* a-Si-Zn-O (cation ratio Si:Zn = 61:39): r²SCAN+rVV10 (remark: a learned potential made the glass) mass density 3.183 g/cm^3, Young's modulus of elasticity 64.0 GPa, mean number of nearest neighbours around a cation 4.02, average bond length 1.762 Å, ΔE_f -2.52 eV/atom
* LaNiZn [P-62m]: r2SCAN cell volume per atom 19.7 Å³/atom
* rhombohedral Nb3N2 [R-3c, rhombohedral]: r2SCAN average Bader volume of Nb 14.2 Å3, average Bader volume of N 9.8 Å3
* monoclinic Cu2NaRb2Cl6 [C2/m, monoclinic]: HSE06 computed smallest direct gap 0.40 eV
* VSn2S5Se [P3m1]: r²SCAN+rVV10 formation energy from the elements -0.67 eV/atom
* orthorhombic InMn2B2 [Cmmm, orthorhombic]: PET-OMat-S (machine-learned potential) Voigt–Reuss–Hill shear modulus 64.03 GPa, E_VRH 168.6 GPa, highest Γ-point phonon frequency of the simulation cell 882.3 1/cm, Hill-averaged Poisson ratio 0.316, polycrystalline longitudinal elastic wave velocity v_l 5.552 km s⁻¹, isotropic aggregate V_S 2.877 km s⁻¹
* WV4 [I4/m]: MACE-MPA-0 (machine-learned potential) cell volume per atom 13.9 Å³/atom
* Y3InTe2 [Immm]: r²SCAN+rVV10 charge-current spin polarization P_j (majority spin positive) 0.00 %, Fermi velocity (RMS average) 5.73 10⁵ m/s, lowest plasma frequency ω_p along any direction 2.08 eV, resistivity × mean free path (ρλ) 44.4 10⁻¹⁶ Ω m², minimum ρλ over the transport axes 37.5 10⁻¹⁶ Ω m², highest ρλ among the transport axes 62.6 10⁻¹⁶ Ω m²
* orthorhombic TaAlSr4O8 [Cmmm, orthorhombic]: HSE06 computed E_g 4.97 eV
* triclinic Hg2CeKBr8 [P-1, triclinic]: r²SCAN+rVV10 cell volume per atom 34.5 Å³/atom
* tetragonal Hg2CdMgS4 [I-42m, tetragonal]: HSE06 m_e* 0.16 m₀
* monoclinic NpP2ClO8 [C2/m, monoclinic]: r2SCAN formation energy from the elements -2.25 eV/atom
* orthorhombic Pt3Cs2Se4 [Fmmm, orthorhombic]: r²SCAN+SOC intrinsic σ/τ at 900 K 0.0013 ×10¹⁸ per Ω m s
* rhombohedral AgPdRh2Mg4 [R-3m, rhombohedral]: r2SCAN nearest-neighbour Mg–Pd distance 2.66 Å, nearest-neighbour Mg–Rh distance 2.69 Å, nearest-neighbour Mg–Ag distance 2.74 Å
* tetragonal AlTi5Sb2 [I4/mcm, tetragonal]: r2SCAN 5p-projected electron count per Sb site in the occupied bands 3.8, Sb 5p-band center vs. E_F (occupied states) -3.82 eV
* tetragonal CoTiSi [P4/nmm, tetragonal]: r2SCAN cell volume per atom 13.1 Å³/atom